| crystal | symmetry | system | theory | remark | result | experimental value |
|---|---|---|---|---|---|---|
| SrSiN2 | P21/c | Sr vacancy, in the growth that favours it most | r²SCAN with HSE06 band edges | - | E_f(q = +2, E_F = E_VBM) 4.69 eV; E_f(q = -1, E_F = E_VBM) 4.94 eV; E_f(q = -2, E_F = E_VBM) 5.69 eV | - |
| rhombohedral MgNi4O8 | R-3m, No. 166 | evaluated at temperature T = 600 K | r²SCAN+U | - | phonon frequency below which 50% of the heat is carried for a grain size of 100 nm 143 cm^-1; phonon frequency below which 90% of the heat is carried for a grain size of 100 nm 337 cm^-1 | - |
| Y5Bi4P | I4/m | - | r²SCAN+rVV10 | - | Bi-site V_zz 4.00 ×10²¹ V/m²; η_Q(Bi) 0.29; abs(C_Q) for Bi 40.8 MHz; highest nuclear quadrupole resonance frequency of bismuth 6.75 MHz; P-site V_zz 1.98 ×10²¹ V/m²; η_Q(P) 0.00 | - |
| Ni2PtAl3 | P4/mmm | - | r²SCAN | - | calculated band-gap energy (incl. SOC) 0.00 eV | - |
| orthorhombic Y2TiO5 | Pnma, No. 62 | n-type carriers | r²SCAN+SOC | - | Seebeck coefficient (1e+18 cm⁻³ doping, 300 K) -660 uV/K; Seebeck coefficient (1e+19 cm⁻³ doping, 300 K) -462 uV/K; Seebeck coefficient (1e+20 cm⁻³ doping, 300 K) -263 uV/K | - |
| rhombohedral AuSiAs | R3m, No. 160 | [11-20] axis strained uniaxially by +3% | GGA-PBEsol | - | volume 22.6 Å³ per atom | - |
| rhombohedral lanthanum oxyfluoride | - | O vacancy | HSE | further charges may be stable | (2+/+) charge transition level above the VBM 3.63 eV; (2+/+) charge transition level below the CBM 2.22 eV; (+/0) charge transition level above the VBM 4.62 eV; donor ionization energy (+/0) 1.23 eV | - |
| cubic Zr6RhBi | Pm-3, No. 200 | - | r²SCAN | - | Fermi-level DOS projected onto Zr 4d orbitals (per eV per Zr atom) 1.21; Fermi-level DOS projected onto Rh 4d orbitals (per eV per Rh atom) 0.35; Fermi-level DOS projected onto Bi 6s orbitals (per eV per Bi atom) 0.019; Fermi-level DOS projected onto Bi 6p orbitals (per eV per Bi atom) 0.15 | - |
| AlHfIr2 | Fm-3m | - | AM05+SOC | - | mean density of states in a window of roughly ±0.2 eV centred on E_F 0.792 states/eV per atom; average electron speed at the Fermi level 3.011 10⁵ m/s | - |
| NdMnB4 | Pbam | (010) surface | r²SCAN | - | γ_surf 2.37 J/m^2 | - |
| amorphous Sb45Ge25Te16Se14 | - | - | r²SCAN+rVV10 | a learned potential made the glass; this method failed its lab check; its conductivities tend to be low | AF thermal conductivity at 300 K 0.160 W m-1 K-1; thermal diffusivity coefficient at 300 K 0.122 mm²/s | - |
| orthorhombic BaLu2O4 | Cmcm, No. 63 | - | r²SCAN | - | E_form -3.53 eV/atom | - |
| monoclinic Nb4GeSe8 | C2/m, No. 12 | two-dimensional structure, 1 monolayer | rVV10 | - | energy of cleavage 0.53 J/m^2 | - |
| tetragonal RbCl2 | I4/mmm, No. 139 | +1.5% isotropic strain within the (110) plane | HISS | doubtful | hole effective mass m_h* harmonically averaged over directions 2.183 m₀ | - |
| orthorhombic ytterbium trifluoride | - | - | r²SCAN | - | onset of opposite-spin states below the top of the valence band 0.93 eV; energy of the other spin channel's band edge above the conduction band minimum 6.28 eV | - |
| Ta0.222V0.778Si2 | P6222, No. 180 | random mixed crystal | r²SCAN | - | volume 13.0 Å³ per atom | - |
| K5PS | P4/mmm | - | PBEsol+D3(BJ) | doubtful | hole effective mass m_h* harmonically averaged over directions 0.691 m₀ | - |
| tetragonal SrMnIrP2 | I-4m2, No. 119 | - | r²SCAN | - | logarithmic volume derivative of the magnetic moment 1.00; bulk modulus (K) 74.8 GPa | - |
| tetragonal Tl9SmTe6 | I4/m, No. 87 | neutral Sm vacancy, samarium-rich environment | r²SCAN+rVV10 | - | ΔE_f without atomic relaxation 5.61 eV | - |
| orthorhombic CsCa3O | Cmcm, No. 63 | - | r²SCAN | - | E_form -1.21 eV/atom | - |
| tetragonal VCo9Al2 | P4/mmm, No. 123 | - | r²SCAN+SOC | - | spin magnetization μ₀M 0.96 T | - |
| orthorhombic RbAuO2 | Cmcm, No. 63 | hole-type charge carriers | HSE06+SOC | - | Seebeck coefficient (1e+18 cm⁻³ doping, 300 K) 722 uV/K; Seebeck coefficient (1e+19 cm⁻³ doping, 300 K) 524 uV/K; Seebeck coefficient (1e+20 cm⁻³ doping, 300 K) 326 uV/K; Seebeck coefficient (1e+21 cm⁻³ doping, 300 K) 136 uV/K | - |
| zircon (ZrSiO4) | - | Si-site P next to Si-site P | r²SCAN | some electrons of P_Si–P_Si(-4) may be the host's own; P_Si–P_Si(-4) may not be converged | metastable (3-/4-) charge transition level above the VBM 5.28 eV | - |
| tetragonal Cd4HgS4Te | I-4m2, No. 119 | - | HSE | - | calculated E_g^dir 1.132 eV | - |
| orthorhombic Li5Ca7Sn11 | Cmcm, No. 63 | - | r²SCAN | - | Sn 5s PDOS per atom integrated over occupied states 1.6; barycentre of the filled part of the Sn 5s band referenced to the Fermi energy -6.99 eV; Sn 5p PDOS per atom integrated over occupied states 3.4; barycentre of the filled part of the Sn 5p band referenced to the Fermi energy -1.75 eV | - |
| monoclinic NpV2O6 | C2/m, No. 12 | - | r²SCAN+U | - | μ_0M_s 0.55 T | - |
| ZnCr2O7 | P21 | - | r²SCAN | - | maximum longitudinal piezoelectric stress coefficient 0.21 C/m2; maximum longitudinal piezoelectric strain coefficient 15.7 pC/N; max. piezo charge constant d (shear mode) 16.8 pC/N; magnitude of d_h 12.1 pC/N; largest longitudinal open-circuit electric field per unit uniaxial stress 344 mV m/N; max. coupling kt² 8.3 % | - |
| triclinic ScPtF6 | P-1, No. 2 | - | PET-OMat-S (machine-learned potential) | - | bulk modulus 17 GPa | - |
| orthorhombic Sr2Ga2Bi | Cmmm, No. 65 | +3% isotropic strain within the (001) plane | r²SCAN | - | cell length a 4.440 angstrom; unit-cell parameter b 15.37 angstrom; length of lattice vector c 4.437 angstrom; mass per unit volume 5.745 g/cm^3; mean nearest-neighbour distance 3.031 angstrom; smallest first-neighbour distance of bismuth 3.226 angstrom | - |
| monoclinic Be2Sn2AsP3 | C2, No. 5 | Sn-site Al | a hydrogen-like model (on r²SCAN's band mass) | a hydrogen-like estimate | defect acceptor level above the valence band edge 0.03 eV; deepest defect energy level (above the VBM or below the CBM, whichever is closer) 0.03 eV | - |
| monoclinic Na3AlO3 | P21/c, No. 14 | - | r²SCAN | - | hole mass 15° off [101] 6.5 m₀; m*_h,b 12 m₀; hole mass 8° off [10−1] 49 m₀ | - |
| InAs (110)/InP (110) | - | - | r²SCAN+rVV10 with HSE06 band edges | - | hole barrier from InAs into InP 0.455 eV; electron barrier from InP into InAs -0.636 eV | the interface of InP with InAs: conduction band offset = 0.5 eV (InP's edge is the higher) |